First-principles data

orthorhombic FrAgThS3 (Cmcm, No. 63)
functional: r²SCAN+rVV10
mean Bader atomic volume of francium: 40.9 Å³
mean Bader atomic volume of silver: 20.0 Å³
mean Bader atomic volume of thorium: 20.7 Å³
mean Bader atomic volume of sulfur: 30.9 Å³

monoclinic La2Ir2Si (C2/c, No. 15), O interstitial defect (O_{i})
functional: r2SCAN
binding energy of a single interstitial O atom: 4.38 eV
V(host + one O atom) − V(host): 6.7 Å³
total magnetic moment of the cell with one extra O atom relative to the pristine cell: 0.00 Bohr magnetons

tetragonal Na2BaO (P4/nmm, No. 129)
functional: r2SCAN
volume: 29.2 A^3/atom

monolayer tungsten disulfide/palladium ditelluride interface
functional: r²SCAN+rVV10
work of separation without relaxation: 0.280 J/m²
monolayer–substrate separation: 3.469 Å
work function Φ of the contact: 4.794 eV
change in E_vac after adding the 2D layer: 0.003 eV

rhombohedral AgTa4Te8 (R-3m, No. 166)
functional: r²SCAN+rVV10
density of states at the Fermi energy including spin-orbit interaction: 0.58 per eV per atom

triclinic C4H6N6O6 (P-1, No. 2)
functional: r²SCAN+rVV10
electron band mass: 3.20 m_e

monoclinic silica (Cc, No. 9)
functional: r2SCAN
largest longitudinal component of the piezoelectric stress tensor in any direction: 0.13 C m⁻²
highest electromechanical coupling constant K² (thickness mode): 0.9 %
largest thickness-shear coupling k²: 1.7 %
largest effective transverse piezoelectric coefficient of a clamped film: 0.16 C m⁻²
maximum piezoelectric energy-harvesting figure of merit (FOM): 0.7 GPa

orthorhombic Mg4CoSn (Immm, No. 71)
functional: r2SCAN
Fermi-level density of states: 0.19 per eV per atom

hexagonal ZrV6Sn6 (P6/mmm, No. 191)
functional: r2SCAN
density of states at the Fermi energy including spin-orbit interaction: 0.40 per eV per atom

amorphous AlN, Fe on Al's site, mean over sites, Fermi level at the valence band's top, against bcc Fe and fcc Al
functional: r2SCAN
remark: the same calculation in HSE06 failed its lab check in oxides; a learned potential made the glass
defect formation energy (q = +1): 2.89 eV
defect formation energy (q = 0): 3.21 eV
defect formation energy (q = -1): 4.92 eV
defect formation energy (q = -2): 7.80 eV

trigonal Ac3Mg2VO9 (P-3m1, No. 164)
functional: r2SCAN
energy separation between the two highest valence bands: 0.00 eV

monoclinic Y2Ti4O11 (C2/c, No. 15), for T = 600 K
functional: r2SCAN
ω at 50% κ_ph accumulation: 71 cm-1
ω at 90% κ_ph accumulation: 351 cm-1

orthorhombic C7H6BrCl (Pna2_1, No. 33)
functional: r²SCAN+rVV10 shifted to the HSE06 gap
long-wavelength limit of the optical refractive index n_∞: 1.80
high-frequency dielectric constant: 3.24
RI at 589 nm: 1.85
birefringence in the long-wavelength limit: 0.227
Δn(589 nm): 0.259
Abbe number: 23

monoclinic CuHgPCl (C2/m, No. 12)
functional: r²SCAN+rVV10
theoretical density: 6.20 g/cc
energy above the convex hull of competing phases: 131 meV atom⁻¹
cohesive energy per atom: 2.74 eV per atom
DOS at the Fermi level: 0.15 per eV per atom

tetragonal Sc2ZrRh5B2 (P4/mbm, No. 127)
functional: r2SCAN
lightness (L*): 73
CIELAB a*: 1
CIE 1976 b* coordinate: 0.00
C*_ab: 1

monoclinic sodium tetrachlorobismuthate (C2/c, No. 15)
functional: r²SCAN+rVV10
hole eff. mass (4° from bc-plane normal): 2.7 m_e
hole mass along the b-axis: 4.0 m_e
hole band mass in a direction inclined at 4° to [001]: 9.3 m_e

trigonal Lu2Mn2O5 (P-3m1, No. 164)
functional: r²SCAN+U
net spin moment: 0.00 μ_B/atom

Bi2Se3 on InSe
functional: r²SCAN+rVV10
interlayer binding energy: 12.60 meV Å⁻²
interlayer distance d: 3.396 Å

CuAu3Zn (C2/c)
functional: r2SCAN
avg. Im ε_inter for λ from 800 to 2500 nm: 22

trigonal InAlW2O8 (P-3m1, No. 164)
functional: PBEsol
ΔE_f: -2.17 eV per atom

La2Pd4Zn3In (P-4m2)
functional: r2SCAN
lightness (L*): 80
CIELAB a*: 0.00
CIE 1976 b* coordinate: 7
C*_ab: 7

Tl5USe5 (C2/m)
functional: r²SCAN+rVV10 shifted to the HSE06 gap
principal refractive index at 589 nm (17° from a): 3.35
n(589 nm, E nearly ⊥ ac): 3.41
principal index of refraction at λ = 589 nm with vibration direction 41° from c: 3.88

Ca2BiF (P21/c)
functional: r²SCAN+SOC
remark: The undoped crystal's own electrons and holes change the coefficient by 10 μV/K or more up to 10¹⁸ per cm³ at 900 K, and the second set's often at heavier doping and lower temperature too. Those values hang on the gap, and on giving electrons and holes the same relaxation time. r2SCAN usually makes a gap too narrow
intrinsic charge-carrier density (n_i, 600 K): 1.6e+15 cm⁻³
intrinsic charge-carrier density (n_i, 900 K): 1.2e+17 cm⁻³

triclinic C13H13FO4S (P-1, No. 2)
functional: r²SCAN+rVV10
E_hull: 243 meV atom⁻¹
cohesive energy per atom: 4.87 eV per atom
theoretical density: 1.52 g/cc

Dion–Jacobson RbNaCa2Nb4O13
functional: r2SCAN
E_hull: 41 meV atom⁻¹
cohesive energy per atom: 6.21 eV per atom
theoretical density: 4.38 g/cc

zinc-blende CuCl (F-43m)
functional: r2SCAN
ΔE_f: -0.55 eV per atom
experiment: formation enthalpy = -137.2 kJ/mol, or -0.711 eV/atom

rhombohedral BiAuS2 (R-3m, No. 166)
functional: r²SCAN+rVV10 and r²SCAN
frequency ω of the strongest infrared-active mode: 176 cm-1
integrated IR intensity (strongest peak): 966 km/mol
total infrared intensity: 1329 km/mol
highest polar LO phonon frequency: 383 cm-1

orthorhombic KLi(NH2)2 (Pnma, No. 62)
functional: r²SCAN+rVV10
E_hull: 0.0 meV atom⁻¹
cohesive energy per atom: 3.23 eV per atom
theoretical density: 1.72 g/cc

amorphous 20.7Al2O3-33.3CaO-33.3SiO2-12.7B2O3 (mol%)
functional: r2SCAN
remark: a learned potential made the glass
static dielectric constant ε_0: 7.32

Ca3SeO6 (P21/c)
functional: r2SCAN
E_hull: 9 meV atom⁻¹
cohesive energy per atom: 4.95 eV per atom
theoretical density: 4.06 g/cc

2H-tungsten diselenide, H interstitial defect (H_{i})
functional: r²SCAN+rVV10 with HSE06 band edges
zero-phonon energy for hole capture at a centre of charge 0: 1.16 eV
lattice relaxation energy for hole capture by the 0 charge state: 0.19 eV
mean phonon energy E_ph for capture of a hole by the 0 charge state: 27 meV
S (Huang–Rhys, lower bound) for h⁺ capture at q = 0: 6.9
classical energy barrier for hole capture by multiphonon emission at charge 0: 1.28 eV
PL band maximum ħω_max for radiative capture of a VBM hole in charge state 0: 0.98 eV

Pd5B2(100) [C2/c] on a zinc sulfide (110) [F-43m] substrate
functional: r²SCAN+rVV10
minimum atom–atom distance between film and substrate: 2.38 Å
interface dipole (ID): -0.454 eV